| crystal | space group | method | result | experimental value |
|---|---|---|---|---|
| antiperovskite tetramanganese nitride | - | HISS | DOS within ~0.4 eV of E$_F$ 0.495 states/eV per atom; spin polarisation of the electronic states near the Fermi level -76.41 %; maximum local spin moment 4.213 μB | ordered moment 3.85 μB (perovskite type, for Mn, Mn(e) site, antiparallel to Mn(f)) |
| Mo$_3$Ti$_3$CN$_5$ | P3m1 | HSE | DOS within ~0.4 eV of E$_F$ 0.352 states/eV per atom | - |